DFT results

r2SCAN, with a whole hole predicts that CaCN2 [R-3m] (element: C, hole: whole) has a first inflection of the C K edge with a whole hole of 287.6 eV, a first peak of the C K edge with a whole hole of 288.0 eV, a cross-section at the first peak of the C K edge with a whole hole of 13.312 Mb and a tallest peak of the C K edge with a whole hole of 288.0 eV.